* Ge0.938Ag0.062S in Pnma, random alloy: r²SCAN+rVV10 ΔE_f -0.25 eV/atom
* rhombohedral MgLu2IrO6 in R-3, with the lattice vectors of MgLu2CoO6: r²SCAN (remark: without LO-TO splitting) maximum zone-center phonon frequency (no LO-TO splitting) 797 cm-1
* K in contact with AlP(001): r²SCAN interfacial energy σ 0.33 J m⁻²
* U4Os7B6 in Im-3m: r²SCAN modulus of rigidity 134 GPa, elastic modulus 342 GPa
* rhombohedral C18H6Mg3O12 in R-3: r²SCAN+rVV10 K_0 76 GPa
* Ca2PuBr6 in R-3: r²SCAN+rVV10 E_above_hull 77 meV/atom, cohesive energy (E_coh) 3.95 eV/atom, volumetric mass density 4.20 g/cc, formation energy E_f calculated with spin–orbit coupling (SOC) -2.015 eV/atom
* MoO3 in Pc: r²SCAN+rVV10 barrier height for polarisation switching, upper bound 69.0 meV/atom, ideal polarisation reversal field (upper limit) 36.7 MV/cm, excess energy of the non-polar reference phase over the polar crystal 51.8 meV/atom
* Ba4TaV3O12 in Immm, (121) surface: r²SCAN surface energy 1.00 J m⁻²
* hexagonal Co6InAs4 in P-6m2: r²SCAN occupied As 4s band center relative to the Fermi level -12.39 eV, As 4p electron count per atom (filled states) 3.7, occupied As 4p band center relative to the Fermi level -5.10 eV
* orthorhombic Sr3Ag3Al2 in Pnma: r²SCAN Sr 4d partial density of states at the Fermi level per eV per Sr atom 0.59, Ag 4d partial density of states at the Fermi level per eV per Ag atom 0.052, Al 3p partial density of states at the Fermi level per eV per Al atom 0.78
* monoclinic TiRh2P12 in C2/c: r²SCAN electronic density of states at the Fermi level N(E_F) 0.15 per eV per atom
* Y2Ni3PtGa4 in P-4m2: r²SCAN electronic density of states at the Fermi level N(E_F) 0.58 per eV per atom
* tetragonal YPt2Sn2 in I4/mmm: r²SCAN+SOC mean density of states in a window of roughly ±0.2 eV centred on E_F 0.480 states/eV per atom
* rhombohedral La2Pd6Al in R-3m, (10-11) surface plane, film thickness 9.6 Å: r²SCAN-L mean density of states in a window of roughly ±0.2 eV centred on E_F 0.378 states/eV per atom
* NiSi2(110)/NbAs(001) stack, coincidence cell 3: r²SCAN+rVV10 shortest film–substrate distance 2.47 angstrom
* monoclinic ordered Rb0.5K1.5ZnPb in Pm: r²SCAN E_above_hull 7 meV/atom, cohesive energy (E_coh) 1.70 eV/atom, volumetric mass density 4.14 g/cc, formation energy E_f calculated with spin–orbit coupling (SOC) -0.224 eV/atom
* orthorhombic Rb2MoO2F4 in Cmc2_1: r²SCAN m_e* 44.00 m0
* orthorhombic CaAg2 in Imma: r²SCAN % change in a per 1% change in cell volume 0.27, Δb/b (%) per 1% ΔV/V 0.53, Δc/c_0 in percent at a ΔV/V_0 of 1% 0.20
* monoclinic gold monofluoride in P2_1/m, holes: HSE06 with spin–orbit coupling highest power factor normalised by the relaxation time at room temperature 7.3 ×10¹⁰ W/(m K² s), highest power factor normalised by the relaxation time at 600 K 17 ×10¹⁰ W/(m K² s), highest power factor normalised by the relaxation time at 900 K 23 ×10¹⁰ W/(m K² s)
* monoclinic In3AlN4 in Cm: r²SCAN frequency ω of the strongest infrared-active mode 503 cm-1, integrated intensity of the strongest infrared absorption band 1785 km/mol, sum of infrared (IR) band intensities 7955 km/mol, max. polar LO freq. 699 cm-1
* BaSrAuGeSi2 in Fmmm: r²SCAN unscreened free-electron (Drude) plasma energy 1.62 eV, smallest eigenvalue of the unscreened plasma frequency tensor 1.24 eV, lowest plasmon energy ħω_pl 12.02 eV, absorptance averaged over the solar spectrum in the opaque limit 57 %, visible transmittance T_vis at a film thickness of 10 nm 29 %, hyperbolic bandwidth 0.00 eV
* tetragonal Li2B24C in P-4n2: r²SCAN B 2p electron count per atom (filled states) 2.4, occupied B 2p band center relative to the Fermi level -4.42 eV, C 2p electron count per atom (filled states) 3.3, occupied C 2p band center relative to the Fermi level -3.89 eV
* orthorhombic Cs2VO(P2O7) in Pnma: r²SCAN+U C11 37.2 GPa, C12 12.4 GPa, C13 22.7 GPa, C22 77.7 GPa, C23 25.0 GPa, C33 72.9 GPa
* tetragonal ordered CdSn0.5Si0.5P2 in I-4, V_Sn center: r²SCAN with HSE06 band edges (remark: further charges may be stable) number of unpaired electrons in the +2 charge state 0.00, number of unpaired electrons in the +1 charge state 1, number of unpaired electrons in the 0 charge state 0.00, number of unpaired electrons in the -3 charge state 1, number of unpaired electrons in the -4 charge state 0.00